With r²SCAN + spin-orbit coupling, we obtain for holes in PtHfSi (space group Pnma) (remark: The undoped crystal's own electrons and holes change the coefficient by 10 μV/K or more up to 10²⁰ per cm³ at 300 K, up to 10²¹ at 600 K and up to 10²¹ at 900 K, and the second set's often at heavier doping and lower temperature too. Those values, of which some even have their sign reversed, hang on the overlap, and on giving electrons and holes the same relaxation time. HSE06 gives these bands no gap) a Seebeck coefficient at 900 K (doping 1e+18 per cm³) of -19 μV/K, a Seebeck coefficient at 900 K (doping 1e+19 per cm³) of -18 μV/K, a Seebeck coefficient at 900 K (doping 1e+20 per cm³) of -7 μV/K and a Seebeck coefficient at 900 K (doping 1e+21 per cm³) of 58 μV/K.
Calculations on Na3LiBi2O6 (space group C2/m) with hybrid DFT (HSE06) yield a calculated least direct gap of 0.90 eV and a calculated band gap with spin-orbit coupling of 0.86 eV.
Calculations on Mn₅TiP₆O₂₄ (space group P1) with r²SCAN+U yield an elastic constant (C24) of -1.5 GPa, an elastic constant (C25) of -9.4 GPa, an elastic constant (C26) of 1.4 GPa, an elastic constant (C34) of -1.5 GPa, an elastic constant (C35) of -8.4 GPa and an elastic constant (C36) of 1.3 GPa.
Calculations on HfCoP (space group Pnma) with DFT (r2SCAN) yield a mean phonon frequency (Hf) of 142 cm-1, a mean phonon frequency (Co) of 210 cm-1 and a mean phonon frequency (P) of 350 cm-1.
Calculations on Zn₂Cu₄Sc (space group I4/mmm) with DFT (r2SCAN) yield a permittivity at 633 nm (ε1) of -12 and a permittivity at 633 nm (ε2) of 14.
With r²SCAN+U, we obtain for NiCdGe₂O₆ (space group C2/c) an electrons per atom (filled shells, Ge 4p) of 1.0, a band centre from the valence band top (filled shells, Ge 4p) of -4.68 eV, an electrons per atom (filled shells, O 2p) of 5.1 and a band centre from the valence band top (filled shells, O 2p) of -3.00 eV.
With DFT (PBEsol), we obtain for Sr₆STeSe₄ (space group C2/m) (lattice fixed to that of Ba₆STeSe₄) a lowest optical phonon at the zone centre (negative if imaginary) of 53.17 cm⁻¹, a mean electronic relative permittivity of 5.152 and a long-wavelength refractive index (mean over directions) of 2.270.
With DFT (r2SCAN), we obtain for Zn₃Au₂Hf (space group P6/mmm) a mean Bader basin volume (Hf) of 16.5 Å³, a mean Bader basin volume (Au) of 20.7 Å³ and a mean Bader basin volume (Zn) of 14.0 Å³.
Calculations on AlBiS₃ (space group P2₁/c) (temp. 600 K) with r²SCAN+rVV10 yield a lattice thermal conductivity (a) of 0.95 W/(m K), a lattice thermal conductivity (b) of 1.3 W/(m K) and a lattice thermal conductivity (c) of 0.69 W/(m K).
With r²SCAN+rVV10, we obtain for C₇H₅CdN₃S₂ (space group P2₁/c) a mean electron mass of 27.00 m_e.
Calculations on glassy ZnO-HfO₂-SnO₂ (molar ratio 66:17:17) with r²SCAN+rVV10 (remark: a learned potential made the glass) yield a density of 6.797 g/cm³, a Young's modulus of 123.694 GPa, a mean coordination of the cations of 4.960, a mean bond length of 2.034 Å and a formation energy of -2.071 eV/atom.
With r²SCAN+rVV10, we obtain for the rhombohedral Bi₂Se₃(0001)/hexagonal Li₃As(0001) interface a work of separation of 0.613 J/m², a shortest distance across of 2.91 Å and an interface dipole of 1.95 eV.